Within r²SCAN+U, a neutral Ni vacancy in nickel manganese oxide (Ni5MnO6) [P3112] is found to have a M_tot(with vacancy) − M_tot(pristine) of 0.00 μB.
Within r²SCAN, a neutral In vacancy in IrIn3 [Pnma] is found to have a M_tot(with vacancy) − M_tot(pristine) of 0.00 μB.
Within r²SCAN+rVV10, a neutral Cu vacancy in Rb2Cu2SnTe4 [Fmm2] is found to have a M_tot(with vacancy) − M_tot(pristine) of 0.00 μB.
Within r²SCAN+rVV10, a neutral Hg vacancy in Hg2BeTe3 [Imm2] is found to have a M_tot(with vacancy) − M_tot(pristine) of 0.00 μB.